formula  space group  system  experiment  functional  remark  result
triclinic Cu₂U₃O₈(CO₃)₂(OH)₂·4H₂O  P1̄, triclinic  -  density = 4.71 g/cm³ (roubaultite, calculated from unit cell, X-ray)  r²SCAN+rVV10  -  shear modulus G 24.6 GPa; modulus of elasticity 63.1 GPa; Poisson's ratio (μ) 0.28; density ρ 4.84 g/cc; bulk modulus (K) 44.1 GPa; Ranganathan–Ostoja-Starzewski anisotropy index 2.9
monoclinic Er₂NCl₃  C2/m, monoclinic  -  -  r²SCAN+rVV10  4f levels left out  energy above the hull (EAH) 0.0 meV per atom; density ρ 5.88 g/cc
CsCa(CO3)F  P-62m  -  -  r2SCAN  -  F 2p PDOS per atom integrated over occupied states 5.8; barycentre of the filled part of the F 2p band referenced to the valence band edge E_v -2.83 eV
CsICl4  C2/c  -  -  HSE06  -  computed direct band gap 3.49 eV; computed E_gap with SO coupling 3.40 eV; computed smallest direct gap including spin–orbit coupling (SOC) 3.41 eV
tetragonal BeP₂  P4₁2₁2, tetragonal  (001) surface plane, 8.5 Å film  -  LDA  -  computed band-gap energy 1.09 eV
tetragonal TaKF₆  P4₂/mcm, tetragonal  -  -  r2SCAN  -  volume 16.8 Å³/atom
CoMn8  I4/mmm  on the lattice of CoNi8  -  PBEsol+DMFT  -  largest paramagnetic-state d-shell local moment at long times 0.663 μB; highest instantaneous on-site magnetic moment of the d electrons 2.145 μB; QP mass enhancement 1.791
Ca4LaBiTa2O12  P21  (001) surface  -  r2SCAN  -  surface ionization potential (IP) 4.81 eV
cubic Tc₂Nd₂O₇  Fd3̄m, cubic  -  -  r2SCAN  4f levels left out  computed direct band gap 1.61 eV
GaP  -  defect pair of interstitial H and an O atom occupying a P lattice site  -  HSE06  -  ε(2+/0) − E_v 0.59 eV; E_c − ε(2+/0) 1.65 eV
orthorhombic Tl₅Tb₃  Cmcm, orthorhombic  -  -  r2SCAN  -  width of the hyperbolic region 0.00 eV; average interband contribution to Im(ε) in the 800–2500 nm range 44
orthorhombic TaZn₂N₃  Cmc2₁, orthorhombic  -  -  G0W0 with the Bethe-Salpeter equation (from r²SCAN)  -  energy of the lowest-lying direct excitonic state at the G₀W₀+BSE level 3.51 eV; computed binding energy of the exciton associated with the optical gap 0.21 eV
rhombohedral Al₃In₅P₄Sb₄  R3m, rhombohedral  +1.6% biaxial strain in the (0001) plane  -  PBEsol  -  computed band-gap energy 0.00 eV
trigonal Al₄Ga₂P₃Sb₃  P3m1, trigonal  -  -  PET-MAD-S 1.6 (machine-learned potential)  -  second-order elastic constant C44 29.48 GPa; Poisson's ratio from the Hill-averaged bulk and shear moduli 0.266; Vickers hardness (empirical model) 5.157 GPa; longitudinal wave speed c_L in a polycrystal 5.212 km s⁻¹; v_t (polycrystal) 2.943 km s⁻¹; θ_D from the mean sound velocity 334.4 K
rhombohedral HgPbAg₂Cl₆  R3, rhombohedral  -  -  r²SCAN+rVV10  -  density of states effective mass for electrons 3.6 m0; 300 K effective density of conduction-band states N_C 1.7e+20 per cm³; CB1–CB2 separation 1.67 eV; effective mass (holes) 1.8 m0; density of states effective mass of holes 7.7 m0; effective valence band density of states (300 K) 5.4e+20 per cm³
cubic AuPt₄Pu  F4̄3m, cubic  -  -  r2SCAN  -  magnetic moment per atom 0.72 μB/atom